Q: What does DFT-PBEsol give for the lithium gallium germanide LiGaGe (space group P6_3mc)?
A: The unit cell volume is 103.2 Å³ and the number of formula units Z is 2.

Task: estimate the DFT-r2SCAN result for the magnesium scandium oxide MgSc2O4 (space group Cmce).
Answer: unit cell volume 318.1 Å³ and number of formula units Z 4

Task: estimate the SevenNet-l3i5 (machine-learned potential) result for BiAuOSe (space group Cmme).
Answer: unit cell volume 317.9 Å³ and number of atoms in the cell 16

Q: What does PET-OMAD-S (machine-learned potential) give for PbPSe3 (space group P21/c)?
A: The unit cell volume is 506.1 Å³, the number of atoms in the cell is 20 and the volume per atom is 25.31 Å³.

Task: estimate the PET-OMat-S+D3(BJ) (machine-learned potential) result for ε-FeSi (space group P213).
Answer: unit cell volume (8 atoms) 85.20 Å³

Task: estimate the DFT-PBEsol result for In3SbAs2 (space group I-4m2).
Answer: unit cell volume (12 atoms) 363.2 Å³ and volume per atom 30.27 Å³

Task: estimate the DFT-PBEsol result for Ta2HfSiC4 (space group P3m1).
Answer: unit cell volume (Z = 1) 106.7 Å³

Q: What does DFT-r2SCAN give for LaPdIn2 intermetallic (space group Cmcm)?
A: The unit cell volume (Z = 4) is 381.8 Å³.

Q: What does DFT-PBEsol give for Mg2PN3 (space group Cmce)?
A: The unit cell volume (48 atoms) is 486.4 Å³ and the volume per atom is 10.13 Å³.

Q: What does r2SCAN+rVV10 give for the potassium silver scandium chloride KAg2ScCl6 (space group R3)?
A: The unit cell volume (hexagonal axes) is 760.2 Å³ and the number of formula units Z is 3.

Task: estimate the PET-MAD-S 1.6+D3(BJ) (machine-learned potential) result for GeSiC2 (space group P-4m2).
Answer: unit cell volume 44.06 Å³, number of formula units Z 1 and volume per atom 11.02 Å³

Q: What does r2SCAN+rVV10 give for the magnesium tin oxide MgSn3O4 (space group Pmm2)?
A: The unit cell volume is 136.5 Å³ and the number of atoms in the cell is 8.

Task: estimate the DFT-HSE06 result for Hg4Se3Te (space group R3m).
Answer: unit cell volume (hexagonal axes) 741.9 Å³ and number of formula units Z 3

Q: What does HSE12 give for scandium dioxide (space group C2/m)?
A: The unit cell volume (Z = 4) is 125.2 Å³ and the volume per atom is 10.44 Å³.

Q: What does DFT-r2SCAN give for manganese(II) orthosilicate (space group I-42d)?
A: The unit cell volume is 342.4 Å³, the number of formula units Z is 4 and the volume per atom is 12.23 Å³.

Q: What does DFT-PBEsol give for CdHgZn3S5 (space group R3m)?
A: The unit cell volume (hexagonal axes) is 642.3 Å³, the number of formula units Z is 3 and the volume per atom is 21.41 Å³.